First-principles data

We ran MACE-MPA-0 (machine-learned potential) on ordered LiTe0.5S1.5 in P21/c, No. 14 and found that its cell volume V (24 atoms) is 508.0 Å³ and its volume per atom is 21.17 Å³.
We ran r²SCAN+rVV10 on Pb2SbBr in R-3m, No. 166 and found that its cell volume V (hexagonal axes, Z = 3) is 396.6 Å³.
We ran PBEsol on vanadium dioxide in I4/m, No. 87 and found that its cell volume V (24 atoms) is 280.4 Å³.
When B8 barium oxide is calculated with rigid-ion Morse (force field), the cell volume V is 83.57 Å³ and the number of atoms in the cell is 4.
When silicon disulfide in P6222, No. 180 is calculated with PBE+D3(BJ), the cell volume V (Z = 3) is 236.5 Å³.
We ran MACE-MPA-0 (machine-learned potential) on La2TiBiO6 in P4/mmm, No. 123 and found that its cell volume V is 150.1 Å³ and its number of atoms in the cell is 10.
When AlB3P2As2 in P3m1, No. 156 is calculated with rMS-RPBEl, the cell volume V is 118.2 Å³, the number of formula units Z is 1 and the volume per atom is 14.78 Å³.
We ran r²SCAN+rVV10 on CaIr in R-3m, No. 166 and found that its cell volume V (hexagonal axes, Z = 6) is 342.8 Å³ and its volume per atom is 28.57 Å³.